crystal & space group & system & functional & remark & result \\
\hline
orthorhombic BaSbTe$_{3}$ & P2$_{1}$2$_{1}$2$_{1}$ & - & r2SCAN+rVV10 & - & B$_{0}$ 28 GPa \\
tetragonal MgZn$_{2}$BeO$_{4}$ & I$\bar{4}$2m & (1 0 2) slab, top layer O, then MgZn$_{2}$BeO$_{2}$ & r²SCAN & - & specific surface energy 1.27 J m⁻² \\
Zr6ZnSn & Pm-3 & - & r²SCAN & - & density of electronic states at ε$_{F}$ 1.02 per eV per atom \\
amorphous germanium-antimony-selenium (17 at.% Ge, 50 at.% Sb and 33 at.% Se) & - & - & r2SCAN+rVV10 & a learned potential made the glass & mass density ρ$_{m}$ 5.499 g/cc; elastic modulus (E) 27.028 GPa; mean coordination number (MCN) 2.900; average bond length d$_{avg}$ 2.686 Å; energy of formation ΔE$_{f}$ -0.027 eV atom⁻¹ \\
hexagonal Pd$_{2}$InSb & P$\bar{6}$m2 & - & r²SCAN & - & average QTAIM charge of Pd -0.54 e; average QTAIM charge of In 0.69 e; average QTAIM charge of Sb 0.39 e \\
monoclinic KUCl$_{5}$ & C2/c & - & HSE06 & - & theoretical E$_{g}$^dir 3.37 eV \\
Ir2SbAsSe2 & P21 & -2.25% uniaxial strain along [001] & PBEsol & - & theoretical E$_{gap}$ 0.90 eV \\
orthorhombic Tb$_{3}$ReB$_{7}$ & Cmcm & - & r²SCAN & - & 5d-projected electron count per Tb site in the occupied bands 2.1; mean energy of the filled terbium 5d states measured from the Fermi level -3.02 eV; 5d-projected electron count per Re site in the occupied bands 5.7; mean energy of the filled rhenium 5d states measured from the Fermi level -2.84 eV; 2p-projected electron count per B site in the occupied bands 2.4; mean energy of the filled boron 2p states measured from the Fermi level -3.64 eV \\
tetragonal V$_{2}$IrCu & P4/mmm & - & HSE06 & - & theoretical E$_{gap}$ 0.00 eV \\
BaLa2Se4 & I-42d & (110) surface & r²SCAN & - & specific surface energy 0.63 J m⁻² \\
hexagonal Ti$_{2}$Ge & P6$_{3}$/mmc & - & r²SCAN & - & heat of formation -0.61 eV atom⁻¹ \\
triclinic V$_{5}$O$_{12}$ & P1 & - & r2SCAN+U & - & elastic constant C$_{45}$ 5.8 GPa; elastic constant C$_{46}$ 5.0 GPa; elastic constant C$_{56}$ 2.4 GPa \\
Ba3TiMoO8 & R3m, no. 160 & - & r²SCAN & has imaginary modes; without LO-TO splitting & highest-frequency Γ mode without LO–TO splitting 931 1/cm \\
monoclinic Y$_{3}$ZnCd$_{2}$In$_{6}$ & C2/m & - & r²SCAN & - & mass per unit volume 7.360 g/cc; average nearest-neighbour interatomic distance 3.182 Å; lattice parameter a 11.11 Å; b-axis lattice constant 6.457 Å; unit-cell edge length c 7.839 Å; cell angle beta (conventional cell) 90.38 deg \\
cubic KYHfTiO$_{6}$ & F$\bar{4}$3m & - & r²SCAN & doubtful & harmonic mean of the directional hole effective masses 1.229 m_e \\
orthorhombic Ca$_{2}$Zn$_{2}$Si$_{3}$ & Cmcm & - & isotropic Eliashberg theory in r2SCAN & - & isotropic Eliashberg T$_{c}$ (r2SCAN, SOC-corrected where applicable) 0.4 K \\
hexagonal Ag$_{3}$F$_{4}$ & P6$_{3}$/m & - & r²SCAN & - & elastic constant C$_{11}$ 69.9 GPa; elastic constant C$_{12}$ 63.3 GPa; elastic constant C$_{13}$ 56.5 GPa; elastic constant C$_{33}$ 122 GPa; elastic constant C$_{44}$ 4.0 GPa \\
NaTi2Ta2N5 & C2/m & (30-1) surface & r²SCAN & - & electron work function 2.39 eV \\
cubic PtPdSi$_{2}$ & Fm$\bar{3}$m & - & TM & - & average volume per atom 13.9 Å^3/atom \\
monoclinic GeV$_{2}$I$_{6}$ & C2/m & - & r2SCAN+U+rVV10 & - & average volume per atom 33.7 Å^3/atom \\
rhombohedral Zr$_{3}$Ru$_{4}$Al & R$\bar{3}$m & - & r²SCAN & - & unscreened Drude ħω_p 4.15 eV; minimum unscreened ħω_p over polarizations 4.05 eV; lowest plasmon frequency 14.47 eV; solar absorptance of an opaque sample 48 %; visible light transmission (VLT) through a 10 nm film 20 %; hyperbolic bandwidth 0.00 eV \\
rhombohedral Ag$_{2}$AlO$_{2}$ & R$\bar{3}$m & - & r²SCAN & - & width of the transparency window above the lowest plasmon 0.26 eV; photon-energy span of the hyperbolic band 1.21 eV; CIELAB chroma 8; L* colour parameter 50; CIE a* -5; b* color value (+ yellow, − blue) -6 \\
tetragonal Ca$_{4}$Bi$_{2}$O & I4/mmm & (0 0 1) slab & r2SCAN+rVV10 & - & surface ionization potential (IP) 3.75 eV \\
hexagonal SrPt$_{3}$In$_{3}$ & P6$_{3}$/m & - & r²SCAN & - & Sr 4d PDOS at E$_{F}$ (states/eV/Sr atom) 0.15; Pt 5d PDOS at E$_{F}$ (states/eV/Pt atom) 0.15; In 5s PDOS at E$_{F}$ (states/eV/In atom) 0.067; In 5p PDOS at E$_{F}$ (states/eV/In atom) 0.26 \\